Within r2SCAN, the Mössbauer signal from 119Sn nuclei in PdAuSn₆ (C2/m, monoclinic) is found to have a mean isomer shift against CaSnO3 or SnO2 of 2.35 mm/s.
Within r2SCAN, the Mössbauer signal from 119Sn nuclei in Sr₃Au₃Sn₈ (C2/m, monoclinic) is found to have a mean isomer shift against CaSnO3 or SnO2 of 2.41 mm/s.
Within r2SCAN, the Mössbauer signal from 119Sn nuclei in Ba₂In₂Sn₃ (C2/m, monoclinic) is found to have a mean isomer shift against CaSnO3 or SnO2 of 2.33 mm/s.
The 119Sn Mössbauer spectrum of BaZnSn2 (Cmcm) was studied in r2SCAN, where its mean isomer shift against CaSnO3 or SnO2 equals 2.13 mm/s.
The 119Sn Mössbauer spectrum of Ba2SnS4 (Pna21) was studied in r2SCAN+rVV10, where its mean isomer shift against CaSnO3 or SnO2 equals 1.23 mm/s.
Within r2SCAN, the Mössbauer signal from 119Sn nuclei in Sr₇Sn₃N₂ (Cmmm, orthorhombic) is found to have a mean isomer shift against CaSnO3 or SnO2 of 1.97 mm/s.
The Mössbauer signal from 119Sn nuclei in Ca₂Ni₃RhSn₄ (P-4m2, tetragonal) was studied in r2SCAN, where its mean isomer shift against CaSnO3 or SnO2 equals 1.72 mm/s.
The Mössbauer signal from 119Sn nuclei in CuSnTe₂ (P2/m, monoclinic) was studied in r2SCAN+rVV10, where its mean isomer shift against CaSnO3 or SnO2 equals 2.87 mm/s.
The 119Sn Mössbauer spectrum of GaSn2Bi (R3m) was studied in r2SCAN+rVV10, where its mean isomer shift against CaSnO3 or SnO2 equals 2.62 mm/s.
The Mössbauer signal from 119Sn nuclei in PdAu₃In₃Sn₃ (P3m1, trigonal) was studied in r2SCAN, where its mean isomer shift against CaSnO3 or SnO2 equals 2.28 mm/s.
The Mössbauer signal from 119Sn nuclei in Ba₂Au₂Sn₃ (Cmcm, orthorhombic) was studied in r2SCAN, where its mean isomer shift against CaSnO3 or SnO2 equals 2.10 mm/s.
Within r2SCAN, the 119Sn Mössbauer spectrum of La4YSn3 (I4/mcm) is found to have a mean isomer shift against CaSnO3 or SnO2 of 1.83 mm/s.